DFT results

We ran r2SCAN on Na2SnTeO6 [P21/c] (at 600 K) and found that its lattice thermal conductivity within one 100 nm grain (a) is 2.9 W/(m K), its lattice thermal conductivity within one 100 nm grain (b) is 2.7 W/(m K) and its lattice thermal conductivity within one 100 nm grain (c) is 3.0 W/(m K). When PdGeF6 [P-31c] (at 300 K) is calculated with r2SCAN, the lattice thermal conductivity within one 100 nm grain (a) is 3.6 W/(m K), the lattice thermal conductivity within one 100 nm grain (b) is 3.6 W/(m K) and the lattice thermal conductivity within one 100 nm grain (c) is 4.8 W/(m K). We ran r2SCAN on kesterite Cu2ZnSiSe4 (calculated at 600 K) and found that its lattice thermal conductivity within one 100 nm grain (a) is 1.4 W/(m K), its lattice thermal conductivity within one 100 nm grain (b) is 1.4 W/(m K) and its lattice thermal conductivity within one 100 nm grain (c) is 1.3 W/(m K). We ran r2SCAN on rhombohedral Cu2Cr3SnS8 [R-3m] (calculated at 600 K) (remark: metallic, and in good metals electrons carry most of the heat; the lattice part leaves out scattering by electrons, so may be too high) and found that its lattice thermal conductivity within one 100 nm grain (a) is 3.0 W/(m K), its lattice thermal conductivity within one 100 nm grain (b) is 3.0 W/(m K) and its lattice thermal conductivity within one 100 nm grain (c) is 2.8 W/(m K). We ran r2SCAN+rVV10 on Ba2MgS3 [Pnma] (at 300 K) and found that its lattice thermal conductivity within one 100 nm grain (a) is 1.4 W/(m K), its lattice thermal conductivity within one 100 nm grain (b) is 2.5 W/(m K) and its lattice thermal conductivity within one 100 nm grain (c) is 1.1 W/(m K). When ilmenite-type MnSnO3 (calculated at 600 K) is calculated with r2SCAN+U, the lattice thermal conductivity within one 100 nm grain (a) is 3.3 W/(m K), the lattice thermal conductivity within one 100 nm grain (b) is 3.3 W/(m K) and the lattice thermal conductivity within one 100 nm grain (c) is 2.4 W/(m K). When rhombohedral ZnAlPSe [R3m] (calculated at 300 K) is calculated with r2SCAN, the lattice thermal conductivity within one 100 nm grain (a) is 14 W/(m K), the lattice thermal conductivity within one 100 nm grain (b) is 14 W/(m K) and the lattice thermal conductivity within one 100 nm grain (c) is 6.5 W/(m K). When trigonal Cu3Mg(OH)6Cl2 [P-3m1] (calculated at 300 K) is calculated with r2SCAN+rVV10, the lattice thermal conductivity within one 100 nm grain (a) is 4.4 W/(m K), the lattice thermal conductivity within one 100 nm grain (b) is 4.4 W/(m K) and the lattice thermal conductivity within one 100 nm grain (c) is 1.6 W/(m K). When In3CrO6 [R-3] (at 300 K) is calculated with r2SCAN+U, the lattice thermal conductivity within one 100 nm grain (a) is 6.6 W/(m K), the lattice thermal conductivity within one 100 nm grain (b) is 6.6 W/(m K) and the lattice thermal conductivity within one 100 nm grain (c) is 5.3 W/(m K). We ran r2SCAN+U on BiNiO(AsO4) [P-1] (at 300 K) and found that its lattice thermal conductivity within one 100 nm grain (a) is 3.0 W/(m K), its lattice thermal conductivity within one 100 nm grain (b) is 3.2 W/(m K) and its lattice thermal conductivity within one 100 nm grain (c) is 3.0 W/(m K). We ran r2SCAN+rVV10 on tetragonal FeIn2Se4 [I-42m] (calculated at 300 K) and found that its lattice thermal conductivity within one 100 nm grain (a) is 3.1 W/(m K), its lattice thermal conductivity within one 100 nm grain (b) is 3.1 W/(m K) and its lattice thermal conductivity within one 100 nm grain (c) is 2.8 W/(m K). When tetragonal Ba2HfTiO6 [P4mm] (calculated at 600 K) is calculated with r2SCAN, the lattice thermal conductivity within one 100 nm grain (a) is 2.9 W/(m K), the lattice thermal conductivity within one 100 nm grain (b) is 2.9 W/(m K) and the lattice thermal conductivity within one 100 nm grain (c) is 2.8 W/(m K). When Ga2SnTe [I-42d] (at 300 K) is calculated with r2SCAN+rVV10, the lattice thermal conductivity within one 100 nm grain (a) is 4.3 W/(m K), the lattice thermal conductivity within one 100 nm grain (b) is 4.3 W/(m K) and the lattice thermal conductivity within one 100 nm grain (c) is 3.4 W/(m K). When calcium ferrite-type MgAl2O4 (calculated at 600 K) is calculated with r2SCAN, the lattice thermal conductivity within one 100 nm grain (a) is 3.2 W/(m K), the lattice thermal conductivity within one 100 nm grain (b) is 8.0 W/(m K) and the lattice thermal conductivity within one 100 nm grain (c) is 3.6 W/(m K). When Cr3C2 [Pnma] (at 300 K) is calculated with r2SCAN (remark: metallic, and in good metals electrons carry most of the heat; the lattice part leaves out scattering by electrons, so may be too high), the lattice thermal conductivity within one 100 nm grain (a) is 8.1 W/(m K), the lattice thermal conductivity within one 100 nm grain (b) is 18 W/(m K) and the lattice thermal conductivity within one 100 nm grain (c) is 6.9 W/(m K). We ran r2SCAN+rVV10 on monoclinic ZrSe2S [P21/m] (calculated at 300 K) and found that its lattice thermal conductivity within one 100 nm grain (a) is 3.6 W/(m K), its lattice thermal conductivity within one 100 nm grain (b) is 8.2 W/(m K) and its lattice thermal conductivity within one 100 nm grain (c) is 0.54 W/(m K). We ran r2SCAN on tetragonal SrAlGeF [P4/nmm] (calculated at 600 K) (remark: metallic, and in good metals electrons carry most of the heat; the lattice part leaves out scattering by electrons, so may be too high) and found that its lattice thermal conductivity within one 100 nm grain (a) is 3.2 W/(m K), its lattice thermal conductivity within one 100 nm grain (b) is 3.2 W/(m K) and its lattice thermal conductivity within one 100 nm grain (c) is 1.1 W/(m K). We ran r2SCAN+rVV10 on Sr3EuCl8 [I4/mmm] (at 300 K) and found that its lattice thermal conductivity within one 100 nm grain (a) is 2.0 W/(m K), its lattice thermal conductivity within one 100 nm grain (b) is 2.0 W/(m K) and its lattice thermal conductivity within one 100 nm grain (c) is 1.9 W/(m K). When hexagonal MgO [P63mc] (calculated at 300 K) is calculated with r2SCAN, the lattice thermal conductivity within one 100 nm grain (a) is 53 W/(m K), the lattice thermal conductivity within one 100 nm grain (b) is 53 W/(m K) and the lattice thermal conductivity within one 100 nm grain (c) is 43 W/(m K). We ran r2SCAN+rVV10 on PdSe2 [P21/c] (at 300 K) and found that its lattice thermal conductivity within one 100 nm grain (a) is 2.5 W/(m K), its lattice thermal conductivity within one 100 nm grain (b) is 7.3 W/(m K) and its lattice thermal conductivity within one 100 nm grain (c) is 11 W/(m K). When SrCo4O8 [C2/m] (at 300 K) is calculated with r2SCAN+U, the lattice thermal conductivity within one 100 nm grain (a) is 22 W/(m K), the lattice thermal conductivity within one 100 nm grain (b) is 26 W/(m K) and the lattice thermal conductivity within one 100 nm grain (c) is 7.1 W/(m K). We ran r2SCAN+U on orthorhombic Al4VO7 [Cmcm] (calculated at 600 K) and found that its lattice thermal conductivity within one 100 nm grain (a) is 5.0 W/(m K), its lattice thermal conductivity within one 100 nm grain (b) is 5.0 W/(m K) and its lattice thermal conductivity within one 100 nm grain (c) is 7.8 W/(m K). When orthorhombic Ba2CuF6 [Cmce] (calculated at 300 K) is calculated with r2SCAN, the lattice thermal conductivity within one 100 nm grain (a) is 0.68 W/(m K), the lattice thermal conductivity within one 100 nm grain (b) is 1.0 W/(m K) and the lattice thermal conductivity within one 100 nm grain (c) is 0.94 W/(m K). We ran r2SCAN on SrSbO2F [P21/m] (at 300 K) and found that its lattice thermal conductivity within one 100 nm grain (a) is 1.1 W/(m K), its lattice thermal conductivity within one 100 nm grain (b) is 3.4 W/(m K) and its lattice thermal conductivity within one 100 nm grain (c) is 1.4 W/(m K).